Simulation summary

strontium palladium antimonide (SrPd4Sb2) [P42/mnm] by r2SCAN => heat of formation -0.67 eV atom⁻¹
RaCaTi2O6 [Pm-3m] by r²SCAN+rVV10 => heat of formation -3.39 eV atom⁻¹
WSiSe [P4/nmm] by RPA@r²SCAN => heat of formation -0.09 eV atom⁻¹
yttrium palladium silicide (Y2Pd2Si3) [Cmcm] by r2SCAN => heat of formation -0.96 eV atom⁻¹
Pa2ZrN3 [P-3m1] by r2SCAN => heat of formation -1.82 eV atom⁻¹
potassium silver hafnium telluride (KAgHfTe3) [P21/m] by r²SCAN+rVV10 => heat of formation -0.90 eV atom⁻¹
Cu5P [Cmmm] by r2SCAN => heat of formation 0.00 eV atom⁻¹
CsAgCoCl4 [P21/m] by r²SCAN+U+rVV10 => heat of formation -1.29 eV atom⁻¹
yttrium aluminum telluride (Y2AlTe) [Cmcm] by r²SCAN+rVV10 => heat of formation -1.07 eV atom⁻¹
Na6W6O19(SeO3)2 [C2] by r2SCAN => heat of formation -2.12 eV atom⁻¹
IrAl2 [Fm-3m] by SCAN => heat of formation -0.91 eV atom⁻¹
TiVCAs [P63mc] by r2SCAN => heat of formation -0.84 eV atom⁻¹
intermetallic Ca2Al3 [Fdd2] by r²SCAN+D3(BJ)+SOC => heat of formation -0.27 eV atom⁻¹
Th5Ge4S [I4/m] by r2SCAN => heat of formation -1.17 eV atom⁻¹
Sb2SiSe5 [P-1] by HSE06+D3 => heat of formation -0.35 eV atom⁻¹
intermetallic Ca5Au2Pb4 [Pbam] by r2SCAN => heat of formation -0.70 eV atom⁻¹
vanadium rhodium silicide (V2Rh5Si) [Pbam] by r2SCAN => heat of formation -0.59 eV atom⁻¹
cesium copper chromium fluoride (Cs2Cu3CrF12) [R-3m] by r²SCAN+U => heat of formation -2.44 eV atom⁻¹
strontium titanium vanadium oxide (SrTiV2O8) [P-3m1] by r²SCAN+D3(BJ) => heat of formation -2.94 eV atom⁻¹
CaIrO3 (calcium iridate) [Cmcm] by r2SCAN => heat of formation -1.91 eV atom⁻¹
chromium titanium molybdenum oxide (CrTiMoO6) [P21/c] by r²SCAN+U => heat of formation -2.50 eV atom⁻¹
Rb2SeI2Br4 [I4/m] by r²SCAN+rVV10 => heat of formation -0.96 eV atom⁻¹
intermetallic TaCo2 [Fd-3m] by HSE06 (remark: doubtful: it includes the strain energy of another functional's geometry) => heat of formation 0.14 eV atom⁻¹
Ag2Ru5 [I4/mmm] by N12 => heat of formation 0.23 eV atom⁻¹